Computed values

When electron transport in Ba3Sc4O9 in R-3 is calculated with r2SCAN + spin-orbit coupling, the Seebeck coefficient at 900 K (doping 1e+18 per cm³) is -787 μV/K, the Seebeck coefficient at 900 K (doping 1e+19 per cm³) is -589 μV/K, the Seebeck coefficient at 900 K (doping 1e+20 per cm³) is -390 μV/K and the Seebeck coefficient at 900 K (doping 1e+21 per cm³) is -190 μV/K. We ran r2SCAN meta-GGA on BaZrWN4 in P1 and found that its density is 5.85 g/cm³, its energy above competing phases is -22 meV/atom and its cohesive energy is 6.20 eV/atom.